DFT results

crystal; space group; system; functional; result
Ba4Hf3O10; #139; electrons in the conduction band; r2SCAN + spin-orbit coupling; "thermopower at 300 K for a doping level of 1e+18 cm⁻³ -510 uV/K; thermopower at 300 K for a doping level of 1e+19 cm⁻³ -318 uV/K; thermopower at 300 K for a doping level of 1e+20 cm⁻³ -170 uV/K; thermopower at 300 K for a doping level of 1e+21 cm⁻³ -46 uV/K"
ZnBeSe2; #122; -; r²SCAN; largest principal value of the r2SCAN BTE lattice thermal conductivity tensor at 300 K 18.07 W/mK
C16H16FN3O4; P-1; -; r2SCAN+rVV10; "a-axis hole mass m_h,a 3.4 m₀; effective hole mass at 8 degrees from the direction perpendicular to the a–c plane 16 m₀"
Hf4GaC3; P63/mmc; -; r²SCAN; "⟨q_Bader⟩(Hf) 1.89 e; ⟨q_Bader⟩(Ga) -1.11 e; ⟨q_Bader⟩(C) -2.15 e"